Crystal; Symmetry; Method; Result
Na4P3; Cmcm; DFT-r2SCAN; "energy above hull 3 meV/atom; cohesive energy 2.57 eV/atom; states at Fermi level 0.14 per eV per atom; unenhanced Sommerfeld coefficient 2.24 mJ/(mol K²); density 2.02 g/cm³"
ordered W0.5Mo0.5Pt; Cmmm; PBEsol+DMFT; electronic heat capacity coefficient γ 4.244 mJ/(mol K²)